Task: estimate the r²SCAN result for Hf3Ga2Sb (Pbcm).
Answer: magnetic moment per formula unit 0.00 μB

Task: estimate the r2SCAN+U result for GdCrSeO<sub>6</sub> (P-31c).
Answer: magnetic moment per formula unit 0.00 μB